Simulation summary

At the r2SCAN+rVV10 level, amorphous In2O3–ZnO (66.7 mol% In2O3, 33.3 mol% ZnO) (remark: a learned potential made the glass) shows a dens. of 6.73 g/cm3. At the r2SCAN+rVV10 level, Au2O3(100) (Fdd2) covered by CaF2(111) (Fm-3m) shows an ideal work of separation of 0.370 J/m^2, a shortest interatomic distance across the interface of 2.61 angstrom and an interfacial dipole energy of -0.0560 eV. According to DFT (r2SCAN), TlCuScS3 in P2_1/m, no. 11 has a Tl 6s orbital occupancy per atom of 1.9, a band center ε_6s − E_F of occupied Tl states of -4.09 eV, a Tl 6p orbital occupancy per atom of 0.9, a Cu 3d orbital occupancy per atom of 9.5, a band center ε_3d − E_F of occupied Cu states of -2.63 eV and a Sc 3d orbital occupancy per atom of 1.6. According to DFT (r2SCAN), Ca5Ag4Al in P4/mmm, no. 123 has a Re(ε) at 633 nm of -7.5 and an imaginary permittivity ε″ at 633 nm of 7.6. At the DFT (r2SCAN) level, Mn3Ir in P6_3/mmc, no. 194 shows a shear modulus G of 56 GPa. At the DFT-PBEsol level, CsKH2S2 in Pm, no. 6 (under biaxial strain of -2% in the (100) plane) (remark: without LO-TO splitting) shows a maximum zone-center phonon frequency (no LO-TO splitting) of 2567 cm^-1. According to hybrid DFT (HSE06), SrInSe2 in P1, no. 1 has a calculated minimum direct energy gap of 1.76 eV and a calculated band gap with SOC of 1.74 eV. According to hybrid DFT (HSE06), a Mn atom occupying a Ru lattice site in Ta5Ru in P4/mmm, no. 123 (site fraction 1/4) has an electronic density of states near the Fermi level (within about 0.4 eV) of 0.600 states/eV per atom. At the DFT (r2SCAN) level, HfTa2Mn3 in P4/mmm, no. 123 shows a d ln μ/d ln V of the magnetic moment μ of 7.43 and a bulk modulus of 218 GPa. According to DFT (r2SCAN), Zn3SnS2F6 in P-3m1, no. 164 has an average volume per atom of 15.1 Å3/atom. According to r2SCAN+U+rVV10, Cs2CrCl4F2 in C2/m, no. 12 has a V_zz(Cs) of 4.51 ×10²¹ V/m², a η of the EFG at Cs of 0.80, an abs(C_Q) for Cs of 0.374 MHz, a highest Cs NQR frequency of 0.075 MHz, a V_zz(Cr) of 8.76 ×10²¹ V/m² and a η of the EFG at Cr of 0.54. At the DFT (r2SCAN) level, Y2MgAl in Fm-3m, no. 225 shows a PDOS(E_F) of yttrium 4d orbitals per eV per atom of Y of 0.91 and a PDOS(E_F) of aluminum 3p orbitals per eV per atom of Al of 0.059. According to DFT (r2SCAN), La4FeSn in Immm, no. 71 has a PDOS(E_F) of lanthanum 5d orbitals per eV per atom of La of 0.90, a PDOS(E_F) of lanthanum 4f orbitals per eV per atom of La of 0.097, a PDOS(E_F) of iron 3d orbitals per eV per atom of Fe of 0.40, a PDOS(E_F) of tin 5s orbitals per eV per atom of Sn of 0.030 and a PDOS(E_F) of tin 5p orbitals per eV per atom of Sn of 0.17. At the PET-OMat-S (machine-learned potential) level, CsHf2N3 in P-3m1, no. 164 shows an E_f of -1.32 eV atom⁻¹. At the DFT (r2SCAN) level, MgHf in P4/nmm, no. 129 shows an imaginary dielectric function ε_2 (interband only) at 3 eV of 15 and an imaginary dielectric function ε_2 (interband only) at 5 eV of 4.9. At the DFT-PBEsol level, Mg2C in Fm-3m (+0.75% biaxial strain in the (110) plane) shows a lowest zone-center optical phonon frequency (negative if imaginary) of 365.4 cm^-1, an average ε_∞ of 8.917 and a static refractive index n(0) averaged over directions of 2.986.